Simulation summary

Compound & observed & Functional & Remark & n-type SBH [eV] & p-type SBH [eV] \\
\hline
CdTe(001) contacted by Cr & Cr on CdTe: Schottky barrier for holes 0.99 eV (single crystal, p-type, stoichiometric surface, cleaved or hydrogen heat treated) & r2SCAN with HSE06 band edges & this method failed a lab check: a barrier's change between two contacts on one III–V crystal; this method failed a lab check: a barrier's change between two nitrides or other such compounds on Si or Ge & 0.21 & 1.04 \\